Computed values

monoclinic Cd10SeSTe8 (space group Cm, no. 8) was studied in DFT-PBE, where its unit-cell volume (40 atoms) equals 1379 Å³.

orthorhombic Al<sub>4</sub>SbAs<sub>3</sub> (space group Amm2) was studied in DFT-PBE, where its unit-cell volume (16 atoms) equals 407.6 Å³.

Within PET-MAD-S 1.6 (machine-learned potential), triclinic Zn<sub>2</sub>Ge<sub>2</sub>AsP<sub>2</sub>Sb (space group P1) is found to have a unit-cell volume of 180.0 Å³, a number of atoms in the cell of 8 and a volume per atom of 22.50 Å³.

tetragonal Pb<sub>2</sub>BrClF<sub>2</sub> (space group P4mm) was studied in r2SCAN+rVV10, where its unit-cell volume equals 126.2 Å³ and its number of formula units Z equals 1.